Computed values

## amorphous Ge32Se25Te24S19
r2SCAN+rVV10 results
remark: a learned potential made the glass; this method failed its lab check; its conductivities tend to be low
Allen-Feldman thermal conductivity (600 K): 0.139 W/(m K)

## amorphous Al89Ba11 oxynitride with 43% N
r2SCAN+rVV10 results
remark: a learned potential made the glass; this method failed its lab check; its conductivities tend to be low
Allen-Feldman thermal conductivity (600 K): 1.41 W/(m K)

## amorphous Si-Y-Al-O (cation ratio Si:Y:Al = 47:31:22)
r2SCAN+rVV10 results
remark: a learned potential made the glass; this method failed its lab check; its conductivities tend to be low
Allen-Feldman thermal conductivity (100 K): 0.417 W/(m K)
Allen-Feldman thermal conductivity (150 K): 0.575 W/(m K)
Allen-Feldman thermal conductivity (200 K): 0.685 W/(m K)
Allen-Feldman thermal conductivity (250 K): 0.763 W/(m K)
Allen-Feldman thermal conductivity (400 K): 0.896 W/(m K)
Allen-Feldman thermal conductivity (500 K): 0.942 W/(m K)

## amorphous In81Sn11Zn8 oxide
r2SCAN+rVV10 results
remark: a learned potential made the glass; this method failed its lab check; its conductivities tend to be low
Allen-Feldman thermal conductivity (600 K): 0.885 W/(m K)

## amorphous Si:H (8 at.% H, 2.391 g/cm3)
r2SCAN+rVV10 results
remark: a learned potential made the glass; this method failed its lab check; its conductivities tend to be low
Allen-Feldman thermal conductivity (100 K): 0.431 W/(m K)
Allen-Feldman thermal conductivity (150 K): 0.565 W/(m K)
Allen-Feldman thermal conductivity (200 K): 0.644 W/(m K)
Allen-Feldman thermal conductivity (250 K): 0.691 W/(m K)
Allen-Feldman thermal conductivity (400 K): 0.755 W/(m K)
Allen-Feldman thermal conductivity (500 K): 0.772 W/(m K)

## amorphous In13Ge10Se61Te16
r2SCAN+rVV10 results
remark: a learned potential made the glass; this method failed its lab check; its conductivities tend to be low
Allen-Feldman thermal conductivity (100 K): 0.133 W/(m K)
Allen-Feldman thermal conductivity (150 K): 0.140 W/(m K)
Allen-Feldman thermal conductivity (200 K): 0.142 W/(m K)
Allen-Feldman thermal conductivity (250 K): 0.144 W/(m K)
Allen-Feldman thermal conductivity (400 K): 0.145 W/(m K)
Allen-Feldman thermal conductivity (500 K): 0.146 W/(m K)

## amorphous Ti40La34Al26 oxide
r2SCAN+rVV10 results
remark: a learned potential made the glass; this method failed its lab check; its conductivities tend to be low
Allen-Feldman thermal conductivity (100 K): 0.427 W/(m K)
Allen-Feldman thermal conductivity (150 K): 0.604 W/(m K)
Allen-Feldman thermal conductivity (200 K): 0.735 W/(m K)
Allen-Feldman thermal conductivity (250 K): 0.830 W/(m K)
Allen-Feldman thermal conductivity (400 K): 0.984 W/(m K)
Allen-Feldman thermal conductivity (500 K): 1.03 W/(m K)

## amorphous Al-doped HfO2 (23 cation % Al)
r2SCAN+rVV10 results
remark: a learned potential made the glass; this method failed its lab check; its conductivities tend to be low
Allen-Feldman thermal conductivity (600 K): 1.02 W/(m K)

## amorphous germanium-antimony-tellurium (32 at.% Ge, 27 at.% Sb and 41 at.% Te)
r2SCAN+rVV10 results
remark: a learned potential made the glass; this method failed its lab check; its conductivities tend to be low
Allen-Feldman thermal conductivity (600 K): 0.154 W/(m K)

## amorphous Al23.6Si18.5O29N29
r2SCAN+rVV10 results
remark: a learned potential made the glass; this method failed its lab check; its conductivities tend to be low
Allen-Feldman thermal conductivity (600 K): 1.70 W/(m K)

## amorphous Si-doped In2O3 (5 cation % Si)
r2SCAN+rVV10 results
remark: a learned potential made the glass; this method failed its lab check; its conductivities tend to be low
Allen-Feldman thermal conductivity (100 K): 0.431 W/(m K)
Allen-Feldman thermal conductivity (150 K): 0.562 W/(m K)
Allen-Feldman thermal conductivity (200 K): 0.652 W/(m K)
Allen-Feldman thermal conductivity (250 K): 0.713 W/(m K)
Allen-Feldman thermal conductivity (400 K): 0.804 W/(m K)
Allen-Feldman thermal conductivity (500 K): 0.831 W/(m K)

## amorphous germanium-antimony-tellurium-selenium (28 at.% Ge, 19 at.% Sb, 28 at.% Te and 25 at.% Se)
r2SCAN+rVV10 results
remark: a learned potential made the glass; this method failed its lab check; its conductivities tend to be low
Allen-Feldman thermal conductivity (100 K): 0.150 W/(m K)
Allen-Feldman thermal conductivity (150 K): 0.157 W/(m K)
Allen-Feldman thermal conductivity (200 K): 0.160 W/(m K)
Allen-Feldman thermal conductivity (250 K): 0.162 W/(m K)
Allen-Feldman thermal conductivity (400 K): 0.163 W/(m K)
Allen-Feldman thermal conductivity (500 K): 0.163 W/(m K)

## amorphous Ta-Y-O (cation ratio Ta:Y = 71:29)
r2SCAN+rVV10 results
remark: a learned potential made the glass; this method failed its lab check; its conductivities tend to be low
Allen-Feldman thermal conductivity (100 K): 0.370 W/(m K)
Allen-Feldman thermal conductivity (150 K): 0.499 W/(m K)
Allen-Feldman thermal conductivity (200 K): 0.591 W/(m K)
Allen-Feldman thermal conductivity (250 K): 0.658 W/(m K)
Allen-Feldman thermal conductivity (400 K): 0.769 W/(m K)
Allen-Feldman thermal conductivity (500 K): 0.806 W/(m K)

## amorphous germanium-arsenic-selenium (44 at.% Ge, 24 at.% As and 32 at.% Se)
r2SCAN+rVV10 results
remark: a learned potential made the glass; this method failed its lab check; its conductivities tend to be low
Allen-Feldman thermal conductivity (100 K): 0.191 W/(m K)
Allen-Feldman thermal conductivity (150 K): 0.207 W/(m K)
Allen-Feldman thermal conductivity (200 K): 0.213 W/(m K)
Allen-Feldman thermal conductivity (250 K): 0.217 W/(m K)
Allen-Feldman thermal conductivity (400 K): 0.221 W/(m K)
Allen-Feldman thermal conductivity (500 K): 0.222 W/(m K)

## amorphous Al37Ta35Hf28 oxide
r2SCAN+rVV10 results
remark: a learned potential made the glass; this method failed its lab check; its conductivities tend to be low
Allen-Feldman thermal conductivity (600 K): 0.942 W/(m K)

## amorphous antimony-sulfur (46 at.% Sb and 54 at.% S)
r2SCAN+rVV10 results
remark: a learned potential made the glass; this method failed its lab check; its conductivities tend to be low
Allen-Feldman thermal conductivity (600 K): 0.196 W/(m K)

## amorphous Ge3Se2S5
r2SCAN+rVV10 results
remark: a learned potential made the glass; this method failed its lab check; its conductivities tend to be low
Allen-Feldman thermal conductivity (100 K): 0.145 W/(m K)
Allen-Feldman thermal conductivity (150 K): 0.161 W/(m K)
Allen-Feldman thermal conductivity (200 K): 0.170 W/(m K)
Allen-Feldman thermal conductivity (250 K): 0.175 W/(m K)
Allen-Feldman thermal conductivity (400 K): 0.181 W/(m K)
Allen-Feldman thermal conductivity (500 K): 0.183 W/(m K)

## amorphous germanium-silicon-antimony-tellurium (36 at.% Ge, 17 at.% Si, 16 at.% Sb and 31 at.% Te)
r2SCAN+rVV10 results
remark: a learned potential made the glass; this method failed its lab check; its conductivities tend to be low
Allen-Feldman thermal conductivity (100 K): 0.148 W/(m K)
Allen-Feldman thermal conductivity (150 K): 0.157 W/(m K)
Allen-Feldman thermal conductivity (200 K): 0.161 W/(m K)
Allen-Feldman thermal conductivity (250 K): 0.162 W/(m K)
Allen-Feldman thermal conductivity (400 K): 0.165 W/(m K)
Allen-Feldman thermal conductivity (500 K): 0.165 W/(m K)

## amorphous Al-Mg-B-Ti-O (cation ratio Al:Mg:B:Ti = 61:17:14:8)
r2SCAN+rVV10 results
remark: a learned potential made the glass; this method failed its lab check; its conductivities tend to be low
Allen-Feldman thermal conductivity (100 K): 0.527 W/(m K)
Allen-Feldman thermal conductivity (150 K): 0.812 W/(m K)
Allen-Feldman thermal conductivity (200 K): 1.02 W/(m K)
Allen-Feldman thermal conductivity (250 K): 1.18 W/(m K)
Allen-Feldman thermal conductivity (400 K): 1.43 W/(m K)
Allen-Feldman thermal conductivity (500 K): 1.51 W/(m K)

## amorphous Zn-Ge-W-In-O (cation ratio Zn:Ge:W:In = 44:30:20:6)
r2SCAN+rVV10 results
remark: a learned potential made the glass; this method failed its lab check; its conductivities tend to be low
Allen-Feldman thermal conductivity (100 K): 0.358 W/(m K)
Allen-Feldman thermal conductivity (150 K): 0.451 W/(m K)
Allen-Feldman thermal conductivity (200 K): 0.510 W/(m K)
Allen-Feldman thermal conductivity (250 K): 0.550 W/(m K)
Allen-Feldman thermal conductivity (400 K): 0.617 W/(m K)
Allen-Feldman thermal conductivity (500 K): 0.640 W/(m K)

## amorphous Hf-Sr-O (cation ratio Hf:Sr = 74:26)
r2SCAN+rVV10 results
remark: a learned potential made the glass; this method failed its lab check; its conductivities tend to be low
Allen-Feldman thermal conductivity (600 K): 0.845 W/(m K)

## amorphous germanium-arsenic-tellurium-sulfur (30 at.% Ge, 7 at.% As, 28 at.% Te and 35 at.% S)
r2SCAN+rVV10 results
remark: a learned potential made the glass; this method failed its lab check; its conductivities tend to be low
Allen-Feldman thermal conductivity (100 K): 0.132 W/(m K)
Allen-Feldman thermal conductivity (150 K): 0.141 W/(m K)
Allen-Feldman thermal conductivity (200 K): 0.146 W/(m K)
Allen-Feldman thermal conductivity (250 K): 0.148 W/(m K)
Allen-Feldman thermal conductivity (400 K): 0.152 W/(m K)
Allen-Feldman thermal conductivity (500 K): 0.152 W/(m K)

## amorphous germanium-selenium-sulfur (11 at.% Ge, 81 at.% Se and 8 at.% S)
r2SCAN+rVV10 results
remark: a learned potential made the glass; this method failed its lab check; its conductivities tend to be low
Allen-Feldman thermal conductivity (600 K): 0.127 W/(m K)

## amorphous Hf53Y47 oxynitride with 10% N
r2SCAN+rVV10 results
remark: a learned potential made the glass; this method failed its lab check; its conductivities tend to be low
Allen-Feldman thermal conductivity (100 K): 0.430 W/(m K)
Allen-Feldman thermal conductivity (150 K): 0.585 W/(m K)
Allen-Feldman thermal conductivity (200 K): 0.696 W/(m K)
Allen-Feldman thermal conductivity (250 K): 0.773 W/(m K)
Allen-Feldman thermal conductivity (400 K): 0.892 W/(m K)
Allen-Feldman thermal conductivity (500 K): 0.927 W/(m K)